Calculated properties

Q: What does PBEsol give for Hf2CN in Pmma?
A: The cell volume V is 94.53 Å³ and the number of formula units Z is 2.

Q: What does r2SCAN give for tetragonal V₅Ge₃ in No. 140?
A: The cell volume V (32 atoms) is 442.9 Å³.

Task: estimate the PBEsol result for rhombohedral Y₂ZnNi₃ in No. 166.
Answer: cell volume V (hexagonal axes) 279.9 Å³ and number of atoms in the cell 18

Q: What does PBEsol give for Sr2HfTiO6 in I4/m?
A: The cell volume V (20 atoms) is 252.2 Å³ and the volume per atom is 12.61 Å³.

Task: estimate the SevenNet-0 (machine-learned potential) result for orthorhombic BaInO₂I in No. 63.
Answer: cell volume V 536.9 Å³, number of atoms in the cell 20 and volume per atom 26.84 Å³

Q: What does PBE give for cubic KNaO in No. 216?
A: The cell volume V is 227.6 Å³, the number of formula units Z is 4 and the volume per atom is 18.97 Å³.

Q: What does PBEsol give for Zn4SiGe3O12 in R3?
A: The cell volume V (hexagonal axes) is 556.1 Å³ and the number of atoms in the cell is 60.

Task: estimate the r2SCAN result for Ni5Pd4 in I4/mmm.
Answer: cell volume V (18 atoms) 227.7 Å³

Task: estimate the MACE-MPA-0 (machine-learned potential) result for tetragonal Ba₂Pb₂As₂O in No. 139.
Answer: cell volume V 416.4 Å³ and number of formula units Z 2

Task: estimate the SevenNet-0 (machine-learned potential) result for rhombohedral PbAl₂ZrO₆ in No. 155.
Answer: cell volume V (hexagonal axes) 321.2 Å³ and number of formula units Z 3

Task: estimate the PBEsol result for Ca3MgF8 in Pm-3m.
Answer: cell volume V 149.8 Å³ and number of atoms in the cell 12

Task: estimate the PET-OMat-S (machine-learned potential) result for hexagonal ZrTaN₂ in No. 187.
Answer: cell volume V 45.30 Å³, number of atoms in the cell 4 and volume per atom 11.32 Å³

Task: estimate the r2SCAN+rVV10 result for orthorhombic VF₃ in No. 62.
Answer: cell volume V (Z = 4) 195.9 Å³

Task: estimate the LDA result for rhombohedral CsAsSTe in No. 160.
Answer: cell volume V (hexagonal axes) 347.3 Å³, number of formula units Z 3 and volume per atom 28.94 Å³

Q: What does r2SCAN give for rhombohedral In₂PAs in No. 160?
A: The cell volume V (hexagonal axes) is 324.9 Å³, the number of formula units Z is 3 and the volume per atom is 27.07 Å³.

Q: What does r2SCAN+rVV10 give for B2SeS in P3m1?
A: The cell volume V is 60.76 Å³ and the number of formula units Z is 1.

Q: What does r2SCAN give for NaGe6 in Cmcm?
A: The cell volume V is 623.4 Å³, the number of formula units Z is 4 and the volume per atom is 22.26 Å³.

Task: estimate the r2SCAN+rVV10 result for tetragonal Ac₆AgS₅ in No. 123.
Answer: cell volume V (Z = 1) 350.5 Å³

Task: estimate the r2SCAN result for tetragonal ZrMnAu₂ in No. 129.
Answer: cell volume V (Z = 2) 146.4 Å³

Task: estimate the r2SCAN+SOC result for γ′-Pt₃Al.
Answer: cell volume V 58.73 Å³ and number of formula units Z 1

Q: What does r2SCAN give for rhombohedral HfV in No. 166?
A: The cell volume V (hexagonal axes, Z = 36) is 1291 Å³.

Task: estimate the r2SCAN result for tetragonal InTaO₄ in No. 109.
Answer: cell volume V 295.4 Å³ and number of atoms in the cell 24

Task: estimate the LAK result for scheelite-type AgIO₄.
Answer: cell volume V (Z = 4) 353.6 Å³

Task: estimate the LDA result for 1T-SnSSe.
Answer: cell volume V 69.04 Å³, number of atoms in the cell 3 and volume per atom 23.01 Å³

Task: estimate the PET-OMAD-S (machine-learned potential) result for tetragonal NaGaSnO₄ in No. 82.
Answer: cell volume V (Z = 2) 223.8 Å³ and volume per atom 15.99 Å³

Q: What does r2SCAN+U give for orthorhombic SnVO₄ in No. 65?
A: The cell volume V (Z = 2) is 131.3 Å³.

Q: What does r2SCAN+U give for monoclinic CsCoO₂ in No. 15?
A: The cell volume V is 578.2 Å³ and the number of atoms in the cell is 32.

Q: What does rev-vdW-DF2 give for tetragonal Hf₂ZnIn in No. 123?
A: The cell volume V is 78.88 Å³, the number of formula units Z is 1 and the volume per atom is 19.72 Å³.

Task: estimate the CHGNet 0.3.0 (machine-learned potential) result for monoclinic AgAl₃ in No. 12.
Answer: cell volume V 136.3 Å³, number of formula units Z 2 and volume per atom 17.03 Å³

Task: estimate the r2SCAN+rVV10 result for triclinic C₁₂H₂₁NO₂ in No. 2.
Answer: cell volume V 559.4 Å³, number of formula units Z 2 and volume per atom 7.770 Å³

Task: estimate the MS-B86bl result for TiP-type HfP in No. 194.
Answer: cell volume V 142.8 Å³ and number of atoms in the cell 8

Q: What does r2SCAN give for tetragonal LiGaS₂ in No. 122?
A: The cell volume V (Z = 4) is 319.6 Å³.